{"compound": "tetragonal AgZn2GaSe4", "space_group": "I-42m", "method": "r2SCAN+rVV10", "total spin moment [μB/formula unit]": 0.00}
{"compound": "rhombohedral NiCr2TiO6", "space_group": "R3", "method": "r2SCAN meta-GGA", "total magnetic moment per formula unit [μB]": 4.0}
{"compound": "W7Si14N28F", "space_group": "P-6", "method": "r2SCAN meta-GGA", "total spin moment [μB/formula unit]": 0.00}
{"compound": "Rh7Ga3", "space_group": "C2/m", "method": "DFT (PBE)", "net magnetic moment [μB/formula unit]": 0.00}
{"compound": "hexagonal Sr2PtZn", "space_group": "P6_3/mmc", "method": "r2SCAN+rVV10", "magnetic moment per formula unit [μB]": 0.00}
{"compound": "tetragonal AgCoSbF6", "space_group": "P4_2nm", "method": "PBE+U", "remark": "another spin order may be lower", "net magnetic moment [μB per formula unit]": 3.00}
{"compound": "CsCl-type ZrOs", "method": "r2SCAN meta-GGA", "total magnetic moment [μB per formula unit]": 0.00}
{"compound": "spinel Fe2GaO4", "method": "r2SCAN meta-GGA", "magnetic moment [μB/formula unit]": 9.00}